DFT-r2SCAN gives SrEuPt2P2 [P-3m1] a unit cell volume (6 atoms) of 127.9 Å³.

DFT-HSE06 gives CsCa2BiO5 [Immm] a volume of the conventional unit cell (18 atoms) of 288.6 Å³.

r²SCAN+D3(BJ) gives Ti2HfIn [Cmmm, orthorhombic] a unit cell volume (Z = 2) of 152.5 Å³.

DFT (LDA) predicts that NbTiSe4 [Cmmm, orthorhombic] has a volume of the conventional unit cell of 268.1 Å³, a number of atoms in the cell of 12 and a volume per atom of 22.34 Å³.

DFT-PBEsol predicts that Au5In [P2/m, monoclinic] has a volume of the unit cell (6 atoms) of 105.6 Å³.

DFT (LDA) predicts that Y2AgZn4Ga3 [P-4m2, tetragonal] has a conventional cell volume (Z = 1) of 172.0 Å³.

DFT (LDA) predicts that t-Se has a cell volume (3 atoms) of 69.22 Å³ and a volume per atom of 23.07 Å³.

r²SCAN+rVV10 predicts that Zr2WTiTe8 [C2/m, monoclinic] has a cell volume V (24 atoms) of 680.3 Å³.